{"compound": "Fe2H3O9P3", "space_group": "No. 176", "system": "T = 600 K", "method": "r2SCAN+U", "lattice thermal conductivity within one 100 nm grain (a) [W/(m K)]": 0.87, "lattice thermal conductivity within one 100 nm grain (b) [W/(m K)]": 0.87}
{"compound": "CdBr2", "space_group": "R-3m", "system": "at 300 K", "method": "r2SCAN+rVV10", "lattice thermal conductivity within one 100 nm grain (a) [W/(m K)]": 1.9, "lattice thermal conductivity within one 100 nm grain (b) [W/(m K)]": 1.9, "lattice thermal conductivity within one 100 nm grain (c) [W/(m K)]": 0.42}
{"compound": "As2Co2O8Sr", "space_group": "No. 148", "system": "T = 300 K", "method": "r2SCAN+U", "lattice thermal conductivity within one 100 nm grain (a) [W/(m K)]": 1.3, "lattice thermal conductivity within one 100 nm grain (b) [W/(m K)]": 1.3, "lattice thermal conductivity within one 100 nm grain (c) [W/(m K)]": 1.0}
{"compound": "nickel aluminum chromium oxide (NiAlCrO4)", "space_group": "No. 76", "system": "T = 300 K", "method": "r2SCAN+U", "lattice thermal conductivity within one 100 nm grain (a) [W/(m K)]": 6.3, "lattice thermal conductivity within one 100 nm grain (b) [W/(m K)]": 6.3, "lattice thermal conductivity within one 100 nm grain (c) [W/(m K)]": 6.8}
{"compound": "silver magnesium rhodium fluoride (AgMgRhF6)", "space_group": "No. 163", "system": "T = 300 K", "method": "r2SCAN", "lattice thermal conductivity within one 100 nm grain (a) [W/(m K)]": 2.3, "lattice thermal conductivity within one 100 nm grain (b) [W/(m K)]": 2.3, "lattice thermal conductivity within one 100 nm grain (c) [W/(m K)]": 0.95}
{"compound": "manganese gallium molybdenum oxide (MnGaMoO6)", "space_group": "No. 102", "system": "T = 600 K", "method": "r2SCAN+U", "lattice thermal conductivity within one 100 nm grain (a) [W/(m K)]": 5.5, "lattice thermal conductivity within one 100 nm grain (b) [W/(m K)]": 5.5, "lattice thermal conductivity within one 100 nm grain (c) [W/(m K)]": 5.9}
{"compound": "ZnMn2SnO6", "space_group": "R3", "system": "at 600 K", "method": "r2SCAN+U", "lattice thermal conductivity within one 100 nm grain (a) [W/(m K)]": 2.5, "lattice thermal conductivity within one 100 nm grain (b) [W/(m K)]": 2.5, "lattice thermal conductivity within one 100 nm grain (c) [W/(m K)]": 1.8}
{"compound": "MnGa intermetallic", "space_group": "No. 166", "system": "T = 600 K", "method": "r2SCAN", "remark": "metallic, and in good metals electrons carry most of the heat; the lattice part leaves out scattering by electrons, so may be too high", "lattice thermal conductivity within one 100 nm grain (a) [W/(m K)]": 0.90, "lattice thermal conductivity within one 100 nm grain (b) [W/(m K)]": 0.90, "lattice thermal conductivity within one 100 nm grain (c) [W/(m K)]": 0.93}
{"compound": "BaPd(SeO3)2", "space_group": "C2/c", "system": "at 300 K", "method": "r2SCAN", "lattice thermal conductivity within one 100 nm grain (a) [W/(m K)]": 0.74, "lattice thermal conductivity within one 100 nm grain (b) [W/(m K)]": 1.7, "lattice thermal conductivity within one 100 nm grain (c) [W/(m K)]": 1.2}
{"compound": "gadolinium fluoride (GdF3)", "space_group": "No. 62", "system": "T = 300 K", "method": "r2SCAN", "lattice thermal conductivity within one 100 nm grain (a) [W/(m K)]": 3.4, "lattice thermal conductivity within one 100 nm grain (b) [W/(m K)]": 3.3, "lattice thermal conductivity within one 100 nm grain (c) [W/(m K)]": 2.6}
{"compound": "Cs2P2Se6", "space_group": "No. 71", "system": "T = 300 K", "method": "r2SCAN+rVV10", "lattice thermal conductivity within one 100 nm grain (a) [W/(m K)]": 0.77, "lattice thermal conductivity within one 100 nm grain (b) [W/(m K)]": 0.31, "lattice thermal conductivity within one 100 nm grain (c) [W/(m K)]": 0.48}
{"compound": "Cs2O2Se2U", "space_group": "No. 12", "system": "T = 600 K", "method": "r2SCAN+rVV10", "lattice thermal conductivity within one 100 nm grain (a) [W/(m K)]": 0.58, "lattice thermal conductivity within one 100 nm grain (b) [W/(m K)]": 0.93, "lattice thermal conductivity within one 100 nm grain (c) [W/(m K)]": 0.43}
{"compound": "ordered Ba1.5Ca0.5Si", "space_group": "No. 72", "system": "T = 300 K", "method": "r2SCAN", "lattice thermal conductivity within one 100 nm grain (a) [W/(m K)]": 0.67, "lattice thermal conductivity within one 100 nm grain (b) [W/(m K)]": 0.73, "lattice thermal conductivity within one 100 nm grain (c) [W/(m K)]": 1.3}
{"compound": "AgGeS7Y3", "space_group": "No. 173", "system": "T = 600 K", "method": "r2SCAN", "lattice thermal conductivity within one 100 nm grain (a) [W/(m K)]": 0.64, "lattice thermal conductivity within one 100 nm grain (b) [W/(m K)]": 0.64, "lattice thermal conductivity within one 100 nm grain (c) [W/(m K)]": 0.98}
{"compound": "potassium titanium oxide (K2Ti4O9)", "space_group": "No. 12", "system": "T = 600 K", "method": "r2SCAN", "lattice thermal conductivity within one 100 nm grain (a) [W/(m K)]": 0.91, "lattice thermal conductivity within one 100 nm grain (b) [W/(m K)]": 2.6, "lattice thermal conductivity within one 100 nm grain (c) [W/(m K)]": 1.7}
{"compound": "calcium nickel fluoride (CaNiF6)", "space_group": "No. 148", "system": "T = 300 K", "method": "r2SCAN+U", "lattice thermal conductivity within one 100 nm grain (a) [W/(m K)]": 1.2, "lattice thermal conductivity within one 100 nm grain (b) [W/(m K)]": 1.2, "lattice thermal conductivity within one 100 nm grain (c) [W/(m K)]": 1.5}